Simulation summary

r²SCAN predicts that GdBiO3 (R-3) has a rms displacement at 298 K (Gd, c) of 0.093 Å, a rms displacement at 298 K (Gd, perpendicular to c) of 0.073 Å, a rms displacement at 298 K (Bi, c) of 0.093 Å, a rms displacement at 298 K (Bi, perpendicular to c) of 0.086 Å, a rms displacement at 298 K (O, c) of 0.109 Å and a rms displacement at 298 K (O, perpendicular to c) of 0.101 Å.
r²SCAN gives ruthenium silver arsenide (RuAgAs) (P4/nmm) an electrons per atom (filled shells, Ru 4d) of 7.4, a band centre from the Fermi level (filled shells, Ru 4d) of -2.37 eV, an electrons per atom (filled shells, Ag 4d) of 9.8, a band centre from the Fermi level (filled shells, Ag 4d) of -4.67 eV, an electrons per atom (filled shells, As 4s) of 1.6 and a band centre from the Fermi level (filled shells, As 4s) of -12.02 eV.
rev-vdW-DF2 predicts that hcp CrH has a spin moment of Cr of 0.00 μB.
r²SCAN gives barium rhodium germanide (Ba3Rh4Ge4) (I-43m) a plasma frequency of 2.25 eV, a rms Fermi velocity of 3.04 ×10⁵ m/s and a resistivity times mean free path of 33.3 ×10⁻¹⁶ Ω m².
r²SCAN gives yttrium nickel zinc phosphide (Y2Ni4ZnP3) (P-4m2) an absorption of a small sphere in water (400 to 700 nm) of 19 μm²/μm³ and an absorption of a small sphere in water (700 to 1350 nm) of 8.4 μm²/μm³.
r²SCAN gives intermetallic La2YFe9 (R-3m) a magnetisation of 1.23 T and a spin polarisation at Fermi level of -47 %.
r2SCAN+rVV10 predicts that nickel cobalt selenide (NiCo3Se8) (C2/m) has a unscreened plasma energy of free electrons of 3.81 eV, a least unscreened plasma energy over polarisations of 2.85 eV, a lowest plasmon of 21.36 eV, a sunlight absorbed by an opaque piece of 45 %, a daylight through a 10 nm film of 27 % and a width of hyperbolic range of 0.00 eV.
r2SCAN+rVV10 predicts that NdCo2Ge2 (I4/mmm) has a shear modulus of 74 GPa and a Young's modulus of 184 GPa.
r²SCAN predicts that Hf4C2BiSe (P-6m2) has a states at the Fermi level of 0.28 per eV per atom.
r2SCAN+rVV10 gives Pb3O4 (Pbam) a mean electron mass of 0.54 electron masses.
r²SCAN predicts that calcium cadmium oxide (Ca2CdO3) (Immm) has an energy above hull of 0.0 meV/atom, a cohesive energy of 4.87 eV/atom and a density of 4.94 g/cm³.
HSE06 predicts that C_N-S_N in c-BN has a binding energy (positive if they attract) (C_N(0) + S_N(+1) → C_N–S_N(+1)) of 0.49 eV and a binding energy (positive if they attract) (C_N(-1) + S_N(+1) → C_N–S_N(0)) of 0.92 eV.
r2SCAN+U predicts that potassium lithium neptunium oxide (K2Li2NpO4) (C2/m) has a sizes of spin moments (with spin-orbit coupling, Np) of 2.47 μB and a net spin moment (with spin-orbit coupling) of 2.86 μB per formula unit.
r²SCAN predicts that intermetallic Ca6Ga2Sn (Immm) has an energy of formation of -0.48 eV per atom.
PBEsol + spin-orbit coupling gives Pd6Sn2As (P-62m) a resistivity rise at 300 K of 0.34 % per K, a resistivity at 77 K of 3.8 μΩ cm, a resistivity of 8nm wire along best of three axes at 300 K of 45 μΩ cm, a current weighted mean free path at 300 K of 15 nm, a Drude lifetime at 300 K of 18 fs and an electronic thermal conductivity by Wiedemann Franz at 300 K of 41 W/(m K).
r2SCAN+rVV10 with HSE06 band edges predicts that the point defect V_Sn in Ag2CdSnSeS3 (Cm) has a transition level above valence band (+2/+1) of 0.44 eV, a transition level below conduction band (+2/+1) of 0.68 eV, a transition level above valence band (+1/0) of 0.79 eV and a transition level below conduction band (+1/0) of 0.33 eV.
HSE06 gives Ba3FeN3 (P63/m) a theoretical least direct gap of 0.43 eV.
HSE06 predicts that KGaAs2O7 (P-1) has a theoretical least direct gap of 5.15 eV.
r²SCAN predicts that intermetallic ZrPd2Zn2 (C2/m) has a mean Bader basin volume (Zr) of 13.5 Å³, a mean Bader basin volume (Pd) of 18.6 Å³ and a mean Bader basin volume (Zn) of 13.8 Å³.
r2SCAN+U predicts that cadmium zinc cobalt fluoride (CdZnCo2F8) (Cmmm) has a mean spins with what they induce (Co) of 3 μB.
r²SCAN gives a (110) slab of lime (CaO) (outermost layer half a plane of CaO, subsurface CaO, from the bulk band edges) a surface electron affinity of 0.22 eV. In the lab, CaO (Fm-3m) shows a surface electron affinity of 1 eV.
HSE06 predicts that the point defect Zn_Pd^0 in strontium palladium zinc germanide (SrPdZnGe2) (I-4m2) (25 atoms/cell) has a density of states within about 0.4 eV of the Fermi level of 0.256 states/eV per atom.
r2SCAN+U gives cubic perovskite PbMnO3 a net moment of 0.60 μB per atom.
r²SCAN predicts that La6YAl2 (C2/m) has an elastic constant (C46) of 1.4 GPa.
r²SCAN gives strontium zirconium ruthenium oxide (SrZrRuO6) (P-31c) a field gradient Vzz (O) of 4.93 ×10²¹ V/m², a field gradient's asymmetry (O) of 0.68, a quadrupole coupling size (O) of 3.05 MHz and a highest NQR line (O) of 0.852 MHz.
PBEsol gives the point defect Zn_Li in lithium vanadium nitride (LiVN2) (I-42d) (1/8 substitution) a substitution energy of 1.08 eV.
r²SCAN predicts that calcium titanium oxide (Ca2Ti3O8) (C2/m) has a density of 3.66 g/cm³, an energy above competing phases of 8 meV/atom and a cohesive energy of 6.56 eV/atom.
r2SCAN+rVV10 predicts that Y2ZnBi4 (P-4m2) has a field gradient Vzz (Y) of -0.92 ×10²¹ V/m², a field gradient's asymmetry (Y) of 0.52, a field gradient Vzz (Zn) of 1.70 ×10²¹ V/m², a field gradient's asymmetry (Zn) of 0.00, a quadrupole coupling size (Zn) of 5.03 MHz and a highest NQR line (Zn) of 1.51 MHz.
r²SCAN predicts that a (0001) slab of indium aluminum oxide (In3AlO6) (R3) has a surface energy of 1.44 J/m².
r2SCAN+rVV10 gives Sn3P2Se6 (P-3) a states at the Fermi level per eV per atom of its element (Sn 5s) of 0.001, a states at the Fermi level per eV per atom of its element (Sn 5p) of 0.019, a states at the Fermi level per eV per atom of its element (P 3p) of 0.008 and a states at the Fermi level per eV per atom of its element (Se 4p) of 0.004.
r²SCAN predicts that ZnAl4O7 (C2/c) has an energy above hull of 88 meV/atom, a cohesive energy of 5.96 eV/atom and a density of 3.48 g/cm³.
r2SCAN with HSE06 band edges gives the point defect Si_Ga in gallium aluminum phosphide (GaAl4P5) (Imm2) (growth conditions giving the lowest defect formation energy) a formation energy with Fermi level at valence band top (charge +1) of -1.24 eV, a formation energy with Fermi level at valence band top (charge 0) of 0.98 eV and a formation energy with Fermi level at valence band top (charge -1) of 3.80 eV.